First-principles data

When a (0001)-oriented surface of NaSnF3 (sodium trifluorostannate) in R-3 is calculated with HSE06, with the vacuum from r²SCAN+rVV10, the surface ionization potential from the HSE06 hybrid functional is 5.73 eV and the surface EA (HSE06) is 2.12 eV.
When the (10-10) surface of 2H-AuAlO2 in P63/mmc (against: TiO2) is calculated with HSE06, with the vacuum from r²SCAN+rVV10, the surface ionization potential from the HSE06 hybrid functional is 5.47 eV and the surface EA (HSE06) is 3.68 eV.